Crystal & Symmetry & Theory & Result \\
\hline
tetragonal Ba$_{4}$Sn$_{2}$F & #139 & r²SCAN & nearest neighbours (Ba–F) 2.67 Å; nearest neighbours (Ba–Sn) 3.53 Å \\
triclinic KHg$_{2}$NpBr$_{8}$ & #2 & r²SCAN+rVV10 & nearest neighbours (Hg–Br) 2.51 Å; nearest neighbours (Np–Br) 2.87 Å; nearest neighbours (K–Br) 3.24 Å \\
orthorhombic ScNiAl$_{2}$ & #63 & r²SCAN & nearest neighbours (Ni–Al) 2.42 Å; nearest neighbours (Sc–Ni) 2.62 Å \\
tetragonal CeIrPtSi$_{2}$ & #129 & r²SCAN & nearest neighbours (Pt–Si) 2.43 Å; nearest neighbours (Ir–Si) 2.44 Å; nearest neighbours (Ce–Pt) 3.19 Å \\
Sc4MgCu3 & Pmmm & r²SCAN & nearest neighbours (Sc–Cu) 2.73 Å; nearest neighbours (Sc–Mg) 2.89 Å \\
TlSO2Br & Pmmn & r²SCAN+rVV10 & nearest neighbours (S–O) 1.46 Å; nearest neighbours (S–Br) 2.93 Å; nearest neighbours (Tl–O) 3.05 Å \\
rhombohedral Gd$_{2}$SBr$_{2}$ & #166 & r²SCAN+rVV10 & nearest neighbours (Gd–S) 2.73 Å; nearest neighbours (Gd–Br) 2.94 Å \\
Ba6InGa & I4/mmm & r²SCAN & nearest neighbours (Ba–Ga) 3.58 Å; nearest neighbours (Ba–In) 3.58 Å; nearest neighbours (Ba–Ba) 3.95 Å \\
Hf2Mo2C3 & C2/m & r²SCAN & nearest neighbours (Mo–C) 2.10 Å; nearest neighbours (Hf–C) 2.23 Å \\
trigonal RbAl(SeO$_{4}$)$_{2}$ & #147 & r²SCAN & nearest neighbours (Se–O) 1.62 Å; nearest neighbours (Al–O) 1.89 Å; nearest neighbours (Rb–O) 3.01 Å \\
Cs2NaCl3 & Cmcm & r²SCAN+rVV10 & nearest neighbours (Na–Cl) 2.63 Å; nearest neighbours (Cs–Cl) 3.44 Å \\
lacunar spinel GaNb$_{4}$S$_{8}$ & - & r²SCAN & nearest neighbours (Ga–S) 2.30 Å; nearest neighbours (Nb–S) 2.41 Å \\
SrCrIrO6 & P312 & r²SCAN & nearest neighbours (Cr–O) 1.89 Å; nearest neighbours (Ir–O) 1.93 Å; nearest neighbours (Sr–O) 2.52 Å \\
cubic Cs$_{2}$NaCmAt$_{6}$ & #225 & r²SCAN+rVV10 & nearest neighbours (Cm–At) 3.13 Å; nearest neighbours (Na–At) 3.13 Å; nearest neighbours (Cs–At) 4.43 Å \\
monoclinic ordered PtGe$_{0.5}$Si$_{0.5}$ & #11 & r²SCAN & nearest neighbours (Pt–Si) 2.40 Å; nearest neighbours (Pt–Ge) 2.51 Å \\
tetragonal CrRh$_{6}$Cu & #123 & r²SCAN & nearest neighbours (Cr–Rh) 2.65 Å; nearest neighbours (Rh–Rh) 2.65 Å; nearest neighbours (Rh–Cu) 2.66 Å \\